Q: What does PET-OMat-S (machine-learned potential) give for the Pd-In-Sn compound Pd4In3Sn3 in No. 13?
A: The formation energy is -0.41 eV atom⁻¹.

Q: What does PET-OMAD-S (machine-learned potential) give for In2SnTe3S2 in No. 1?
A: The Debye temperature derived from elastic moduli is 127.9 K.

Q: What does mBEEF give for Hf2ZrSeS5 in No. 8?
A: The mh* (harmonic average over directions) is 1.453 m_0 and the Hf2ZrS6–Hf2ZrSe6 mixing energy (Cm endmembers as reference) is -0.414 meV atom⁻¹.

Task: estimate the r2SCAN+U result for the (0001) surface of barium calcium iron oxide BaCaFe4O8 in No. 162 (terminated by half a plane of BaO2, with 2 Fe beneath).
Answer: vertical relaxation of surface barium (negative towards the centre of the slab) -0.16 Å

Q: What does r2SCAN give for Ti6ZnSb2 in P-62m?
A: The magnitude of the Sb quadrupole coupling constant is 89.8 MHz and the highest NQR transition frequency for Sb is 27.0 MHz.

As measured, LiSrAlF6 (P-31c) has a Young's modulus of 109 GPa (trigonal, 300 K).
Task: estimate the RPBE result for colquiriite-type LiSrAlF6.
Answer: isotropic modulus of rigidity 27.3 GPa, tensile modulus (isotropic) 69.7 GPa, ν (polycrystalline) 0.275, elastic modulus C11 86.9 GPa, elastic modulus C12 30.5 GPa and elastic modulus C13 35.6 GPa

Task: estimate the the study of a defect (r2SCAN, against HSE06's band edges, with one trapped carrier's self-interaction removed) result for N on the O site (N_O) in Y3Sb5O12 in No. 217.
Answer: formation energy of the defect with the Fermi level at mid-gap, under growth conditions that favour it 2.12 eV

Q: What does r2SCAN+rVV10 give for BaCeS3 in Pnma?
A: The sulfur 3p band centre (filled states only, valence band top at zero) is -1.24 eV.